First-principles data

With r2SCAN+rVV10, we obtain for trigonal Rb$_2$FrBr$_3$ (P-3m1, trigonal) a nearest-neighbour Rb–Br distance of 3.44 Å and a nearest-neighbour Fr–Br distance of 3.66 Å.
With r2SCAN+SOC, we obtain for tetragonal GaPdRhBa$_2$(1 0 1) (P4/nmm, tetragonal) (8.5 Å film) an electronic DOS in a window of about ±0.2 eV centered on the Fermi energy of 0.544 states/eV per atom.
Calculations on monoclinic ScKRb$_2$Br$_6$ (C2/m, monoclinic) with r2SCAN+rVV10 yield an effective electron mass in the b direction of 4.4 m_e, an electron m* at 8° relative to the c axis of 7.8 m_e and a m$_n$* at 8° to the bc-plane normal of 11 m_e.
Calculations on KTlUO4 (I4mm) with r2SCAN yield a principal component of the electric field gradient at the uranium site of 39.7 ×10²¹ V/m² and a uranium electric field gradient (EFG) asymmetry parameter of 0.00.
With r2SCAN+rVV10, we obtain for amorphous HfTiZrSiO$_x$ (Hf:Ti:Zr:Si = 50:22:18:10) (remark: a learned potential made the glass) a density of 6.904 g cm⁻³, a Young's modulus E of 125.051 GPa, an average cation coordination of 6.010, a bond length averaged over all bonds of 2.047 Å and a formation energy per atom (E$_{form}$) of -3.533 eV atom⁻¹.
With r2SCAN, we obtain for the neutral $\mathrm{Vac_{Ni}}$ defect in orthorhombic NiBaF$_4$ (Cmc2$_1$, orthorhombic) a vacancy-induced Δμ$_{tot}$ of 2.68 μ_B.
With r2SCAN+rVV10, we obtain for orthorhombic MnBiBa$_2$S$_5$ (Cmc2$_1$, orthorhombic) an average on-site IFC (Ba) of 73 N/m, an average on-site IFC (Bi) of 100 N/m, an average on-site IFC (Mn) of 147 N/m and an average on-site IFC (S) of 79 N/m.
With r2SCAN+rVV10, we obtain for orthorhombic ZnSmCsTe$_3$ (Cmcm, orthorhombic) a principal component of the electric field gradient at the cesium site of 2.93 ×10²¹ V/m², a cesium electric field gradient (EFG) asymmetry parameter of 0.53, an abs(C$_Q$) for Cs of 0.243 MHz, a position of the highest-frequency peak in the cesium NQR spectrum of 0.051 MHz, a principal component of the electric field gradient at the zinc site of -2.87 ×10²¹ V/m² and a zinc electric field gradient (EFG) asymmetry parameter of 0.49.
With PBEsol+DMFT, we obtain for hexagonal V$_2$GeN (P6$_3$/mmc, hexagonal) a largest long-lived d-shell local moment in the paramagnetic state of 0.300 μ_B, a largest instantaneous d-shell moment m$_{inst}$ of 1.843 μ_B and an effective mass enhancement of 1.331.
Calculations on orthorhombic Ru$_3$Cr (Pmm2, orthorhombic) with PBEsol yield an atomic volume of 12.9 Å³/atom.
With r2SCAN, we obtain for Y2Mn2GeSiC (Cm) a bulk modulus of 97 GPa.
Calculations on a GaN channel with a Ho$_{0.9}$Si$_{0.1}$O$_{1.55}$ dielectric with r2SCAN (remark: a learned potential made the glass) yield a density of the insulating layer of 8.108 g cm⁻³ and an optical dielectric constant of the insulator of 3.685.